tetragonal tungsten trioxide (001) on a cubic magnesium germanide (111) substrate was studied in r2SCAN+rVV10, where its work of separation equals 1.27 J/m² and its shortest distance across equals 1.95 Å. Within r2SCAN+rVV10, P4132 Mo3Al2C(100) on Fm-3m TaC(100) is found to have a work of separation of 3.46 J/m², a shortest distance across of 2.01 Å and a contact potential of 0.569 eV.